According to r²SCAN, MoP2 (C2/m) has a cell volume (12 atoms) of 175.7 Å³ and a volume per atom of 14.64 Å³.
According to r²SCAN+rVV10, chalcopyrite BeCN2 has a cell volume of 97.28 Å³, a number of atoms in the cell of 16 and a volume per atom of 6.080 Å³.
At the vdW-DF3-opt2 level, SrMg3SiN4 (I41/a) shows a cell volume (144 atoms) of 1804 Å³ and a volume per atom of 12.53 Å³.
According to HSE, ScGaTa2O8 (Cm) has a cell volume of 313.8 Å³ and a number of atoms in the cell of 24.
According to r²SCAN, Ba5GeSi2 (I4/mcm) has a cell volume (32 atoms) of 1207 Å³.
According to r²SCAN, Ge4P5N3 (R3) has a cell volume (hexagonal axes) of 507.0 Å³ and a number of formula units Z of 3.
According to MEAM (force field), NiFe (Pmmn) has a cell volume (Z = 2) of 45.98 Å³.
According to GGA-PBEsol, Nb2WSi6 (C222) has a cell volume (Z = 2) of 252.0 Å³ and a volume per atom of 14.00 Å³.
At the HSE level, CdSbP (C2) shows a cell volume of 323.1 Å³ and a number of formula units Z of 4.
According to r²SCAN+rVV10, Lu2PtC (R-3m) has a cell volume (hexagonal axes) of 213.4 Å³ and a number of atoms in the cell of 12.
At the r²SCAN+rVV10 level, CI4 (I-42m) shows a cell volume (10 atoms) of 365.4 Å³.
At the GGA-PBEsol level, Ag (Pm-3n) shows a cell volume of 137.6 Å³, a number of atoms in the cell of 8 and a volume per atom of 17.20 Å³.
At the r²SCAN level, BaRu2Si2 (I4/mmm) shows a cell volume (Z = 2) of 207.0 Å³.
According to GGA-PBEsol, TiSn2 (I4/mcm) has a cell volume of 259.7 Å³ and a number of formula units Z of 4.
According to Stillinger-Weber (force field), CdZn5S4Se2 (P3m1) has a cell volume (Z = 1) of 258.6 Å³.
According to r²SCAN, Cd4ZnTe5 (R3m) has a cell volume (hexagonal axes) of 1015 Å³ and a number of formula units Z of 3.